Calculations on NaCa2PaSe4 (sodium calcium protactinium selenide) (space group P2/m) with r2SCAN+rVV10 yield an energy above hull (E_hull) of 45 meV atom⁻¹, a cohesive energy (E_coh) of 4.79 eV/atom, a density of states at the Fermi energy of 0.16 per eV per atom, a bare Sommerfeld coefficient of 3.04 mJ/(mol K²), a D_calc of 5.26 g/cm^3 and an E_form (SOC) of -1.878 eV/atom.

Calculations on Li2CrTiS4 (space group P2/m) with DFT-r2SCAN yield an energy above hull (E_hull) of 30 meV atom⁻¹, a cohesive energy (E_coh) of 4.33 eV/atom, a density of states at the Fermi energy of 0.32 per eV per atom, a bare Sommerfeld coefficient of 6.08 mJ/(mol K²) and a D_calc of 3.14 g/cm^3.

With r2SCAN+rVV10, we obtain for MnTaTe4 (manganese tantalum telluride) (space group C2/m) an energy above hull (E_hull) of 40 meV atom⁻¹, a cohesive energy (E_coh) of 4.02 eV/atom, a density of states at the Fermi energy of 0.37 per eV per atom, a bare Sommerfeld coefficient of 5.28 mJ/(mol K²), a D_calc of 7.43 g/cm^3 and an E_form (SOC) of -0.382 eV/atom.

Calculations on Ni2HfSi (nickel hafnium silicide) (space group P63/mmc) with DFT-r2SCAN yield an energy above hull (E_hull) of 44 meV atom⁻¹, a cohesive energy (E_coh) of 5.85 eV/atom, a density of states at the Fermi energy of 0.66 per eV per atom, a bare Sommerfeld coefficient of 6.28 mJ/(mol K²), a D_calc of 9.99 g/cm^3 and an E_form (SOC) of -0.764 eV/atom.

With DFT-r2SCAN, we obtain for MnP-type PdSn an energy above hull (E_hull) of 0.0 meV atom⁻¹, a cohesive energy (E_coh) of 4.19 eV/atom, a density of states at the Fermi energy of 0.25 per eV per atom, a bare Sommerfeld coefficient of 1.16 mJ/(mol K²), a D_calc of 9.60 g/cm^3 and an E_form (SOC) of -0.498 eV/atom.

With DFT-r2SCAN, we obtain for LaPd4As3 (lanthanum palladium arsenide) (space group P4/mmm) an energy above hull (E_hull) of 63 meV atom⁻¹, a cohesive energy (E_coh) of 4.34 eV/atom, a density of states at the Fermi energy of 0.47 per eV per atom, a bare Sommerfeld coefficient of 8.96 mJ/(mol K²) and a D_calc of 8.82 g/cm^3.

Calculations on intermetallic La4RuPd (space group C2/c) with DFT-r2SCAN yield an energy above hull (E_hull) of 37 meV atom⁻¹, a cohesive energy (E_coh) of 4.78 eV/atom, a density of states at the Fermi energy of 0.90 per eV per atom, a bare Sommerfeld coefficient of 12.78 mJ/(mol K²) and a D_calc of 7.23 g/cm^3.

Calculations on intermetallic Ca2CuAl2 (space group Immm) with DFT-r2SCAN yield an energy above hull (E_hull) of 47 meV atom⁻¹, a cohesive energy (E_coh) of 3.30 eV/atom, a density of states at the Fermi energy of 0.44 per eV per atom, a bare Sommerfeld coefficient of 5.20 mJ/(mol K²) and a D_calc of 2.86 g/cm^3.

With DFT-r2SCAN, we obtain for Ba2ZnSn (space group P21/m) an energy above hull (E_hull) of 86 meV atom⁻¹, a cohesive energy (E_coh) of 2.74 eV/atom, a density of states at the Fermi energy of 0.16 per eV per atom, a bare Sommerfeld coefficient of 1.48 mJ/(mol K²), a D_calc of 4.97 g/cm^3 and an E_form (SOC) of -0.541 eV/atom.

Calculations on Sr2Pt4GaSi3 (strontium platinum gallium silicide) (space group P-4m2) with DFT-r2SCAN yield an energy above hull (E_hull) of 20 meV atom⁻¹, a cohesive energy (E_coh) of 5.28 eV/atom, a density of states at the Fermi energy of 0.50 per eV per atom, a bare Sommerfeld coefficient of 11.8 mJ/(mol K²), a D_calc of 9.89 g/cm^3 and an E_form (SOC) of -0.951 eV/atom.

With DFT-r2SCAN, we obtain for Pd16Se7 (palladium selenide) (space group I-43m) an energy above hull (E_hull) of 22 meV atom⁻¹, a cohesive energy (E_coh) of 3.86 eV/atom, a density of states at the Fermi energy of 0.69 per eV per atom, a bare Sommerfeld coefficient of 37.3 mJ/(mol K²) and a D_calc of 9.45 g/cm^3.

With DFT-r2SCAN, we obtain for intermetallic Y3Ag3Ga8 (space group Immm) an energy above hull (E_hull) of 1 meV atom⁻¹, a cohesive energy (E_coh) of 3.63 eV/atom, a density of states at the Fermi energy of 0.21 per eV per atom, a bare Sommerfeld coefficient of 7.0 mJ/(mol K²) and a D_calc of 7.25 g/cm^3.

With DFT-r2SCAN, we obtain for NiRh3B3 (nickel rhodium boride) (space group R-3) an energy above hull (E_hull) of 45 meV atom⁻¹, a cohesive energy (E_coh) of 5.99 eV/atom, a density of states at the Fermi energy of 0.31 per eV per atom, a bare Sommerfeld coefficient of 5.18 mJ/(mol K²) and a D_calc of 9.19 g/cm^3.

With r2SCAN+rVV10, we obtain for CuMnFeTe3 (copper manganese iron telluride) (space group P21/m) an energy above hull (E_hull) of 45 meV atom⁻¹, a cohesive energy (E_coh) of 3.57 eV/atom, a density of states at the Fermi energy of 0.34 per eV per atom, a bare Sommerfeld coefficient of 4.86 mJ/(mol K²), a D_calc of 6.40 g/cm^3 and an E_form (SOC) of -0.229 eV/atom.

Calculations on intermetallic Ti2Fe3Ga (space group P63/mmc) with DFT-r2SCAN yield an energy above hull (E_hull) of 0.0 meV atom⁻¹, a cohesive energy (E_coh) of 4.68 eV/atom, a density of states at the Fermi energy of 0.48 per eV per atom, a bare Sommerfeld coefficient of 6.72 mJ/(mol K²) and a D_calc of 6.84 g/cm^3.

Calculations on intermetallic TiMo4Cr (space group C2/m) with DFT-r2SCAN yield an energy above hull (E_hull) of 103 meV atom⁻¹, a cohesive energy (E_coh) of 5.13 eV/atom, a density of states at the Fermi energy of 0.55 per eV per atom, a bare Sommerfeld coefficient of 7.74 mJ/(mol K²) and a D_calc of 8.92 g/cm^3.

With r2SCAN+rVV10, we obtain for PbTe3 (lead telluride) (space group I4/mmm) an energy above hull (E_hull) of 101 meV atom⁻¹, a cohesive energy (E_coh) of 2.80 eV/atom, a density of states at the Fermi energy of 0.40 per eV per atom, a bare Sommerfeld coefficient of 3.80 mJ/(mol K²), a D_calc of 7.44 g/cm^3 and an E_form (SOC) of -0.115 eV/atom.

With DFT-r2SCAN, we obtain for intermetallic La6CoIrAu2 (space group P21/c) an energy above hull (E_hull) of 65 meV atom⁻¹, a cohesive energy (E_coh) of 4.77 eV/atom, a density of states at the Fermi energy of 0.99 per eV per atom, a bare Sommerfeld coefficient of 23.3 mJ/(mol K²), a D_calc of 8.19 g/cm^3 and an E_form (SOC) of -0.550 eV/atom.

Calculations on Zr2RhPd (space group Pmc21) with DFT-r2SCAN yield an energy above hull (E_hull) of 0.0 meV atom⁻¹, a cohesive energy (E_coh) of 6.01 eV/atom, a density of states at the Fermi energy of 0.74 per eV per atom, a bare Sommerfeld coefficient of 7.00 mJ/(mol K²) and a D_calc of 8.78 g/cm^3.

Calculations on intermetallic Ti3AuAl2 (space group P4/mmm) with DFT-r2SCAN yield an energy above hull (E_hull) of 55 meV atom⁻¹, a cohesive energy (E_coh) of 4.56 eV/atom, a density of states at the Fermi energy of 0.60 per eV per atom, a bare Sommerfeld coefficient of 8.58 mJ/(mol K²), a D_calc of 6.66 g/cm^3 and an E_form (SOC) of -0.459 eV/atom.

With r2SCAN+rVV10, we obtain for Rb4HgPu3S8 (space group R-3m) an energy above hull (E_hull) of 32 meV atom⁻¹, a cohesive energy (E_coh) of 4.11 eV/atom, a density of states at the Fermi energy of 0.58 per eV per atom, a bare Sommerfeld coefficient of 21.8 mJ/(mol K²), a D_calc of 5.75 g/cm^3 and an E_form (SOC) of -1.615 eV/atom.

With DFT-r2SCAN, we obtain for intermetallic ScIr5 (space group Cmmm) an energy above hull (E_hull) of 56 meV atom⁻¹, a cohesive energy (E_coh) of 7.03 eV/atom, a density of states at the Fermi energy of 0.82 per eV per atom, a bare Sommerfeld coefficient of 11.64 mJ/(mol K²), a D_calc of 18.8 g/cm^3 and an E_form (SOC) of -0.425 eV/atom.

Calculations on Ba3Al2Sn3 (space group Cmcm) with DFT-r2SCAN yield an energy above hull (E_hull) of 35 meV atom⁻¹, a cohesive energy (E_coh) of 3.49 eV/atom, a density of states at the Fermi energy of 0.26 per eV per atom, a bare Sommerfeld coefficient of 4.88 mJ/(mol K²), a D_calc of 5.15 g/cm^3 and an E_form (SOC) of -0.611 eV/atom.

Calculations on La3Rh7As4 (lanthanum rhodium arsenide) (space group C2/m) with DFT-r2SCAN yield an energy above hull (E_hull) of 54 meV atom⁻¹, a cohesive energy (E_coh) of 5.32 eV/atom, a density of states at the Fermi energy of 0.64 per eV per atom, a bare Sommerfeld coefficient of 21.0 mJ/(mol K²) and a D_calc of 9.42 g/cm^3.